Computed values

alpha-MoO3 in Pnma
functional: r2SCAN+rVV10 and r2SCAN
position of the strongest infrared absorption band: 534 cm^-1
integrated intensity of the strongest infrared absorption band: 1804 km/mol
combined IR intensity of all vibrational modes: 5648 km/mol
max. polar LO freq.: 1061 cm^-1

RbFe$_2$Se$_3$ in Cmcm
functional: r2SCAN+rVV10
electron effective mass m$_n$* (density of states): 6.0 mₑ
electron effective density of states (Nc) at 300 K: 3.7e+20 per cm³
energy separation to the next conduction band of the same spin: 0.00 eV
effective mass of a hole (m*$_h$): 1.5 mₑ
effective hole mass for density of states calculations: 2.1 mₑ
N$_V$ (300 K): 7.7e+19 per cm³

Pt$_2$As in P6$_3$/mmc
functional: r²SCAN
formation enthalpy: -0.28 eV per atom

tetragonal Zr$_2$Si (001) on a bcc Nb (100) substrate
functional: r2SCAN+rVV10
work of separation per unit area: 4.79 J/m2
shortest film–substrate distance: 2.64 Å
contact potential difference Φ(Zr$_2$Si) − Φ(Nb): 1.18 eV